## Ca(OH)$_{2}$ (hydrated lime) (P$\bar{3}$m1)
revPBE results
volume of the unit cell: 64.35 Å³
number of atoms in the cell: 5
volume per atom: 12.87 Å³

## La2Pd2Cd (P4/mbm)
r2SCAN results
volume of the unit cell (Z = 2): 246.9 Å³

## NaVO$_{2}$(IO$_{3}$)$_{2}$·H$_{2}$O (P2$_{1}$)
r²SCAN+rVV10 results
volume of the unit cell (Z = 2): 383.1 Å³
volume per atom: 12.77 Å³

## Sc$_{4}$Ni$_{8}$Pt$_{8}$Zn$_{3}$Au (Fmm2)
r2SCAN results
volume of the unit cell: 1410 Å³
number of atoms in the cell: 96

## Ag$_{2}$MoI$_{4}$O$_{14}$ (C2/c)
PBEsol results
volume of the unit cell (Z = 4): 1184 Å³
volume per atom: 14.10 Å³

## Ga$_{6}$AsSb$_{5}$ (Pmm2)
PBEsol results
volume of the unit cell (Z = 1): 330.7 Å³
volume per atom: 27.56 Å³

## CaCu$_{2}$O$_{3}$ (Pmmn)
r2SCAN results
volume of the unit cell: 146.2 Å³
number of atoms in the cell: 12

## La$_{2}$MgNS$_{2}$ (P$\bar{3}$m1)
r²SCAN+rVV10 results
volume of the unit cell: 121.9 Å³
number of formula units Z: 1

## Sr$_{2}$InNbO$_{6}$ (Fm$\bar{3}$m)
PBEsol results
volume of the unit cell (Z = 4): 540.4 Å³

## La$_{2}$NiPt (Amm2)
r2SCAN results
volume of the unit cell: 193.3 Å³
number of atoms in the cell: 8

## δ1-lithium zinc phosphate
r2SCAN results
volume of the unit cell (28 atoms): 330.1 Å³
volume per atom: 11.79 Å³

## TiSi (titanium monosilicide) (Cmmm)
PW91 results
volume of the unit cell (4 atoms): 58.70 Å³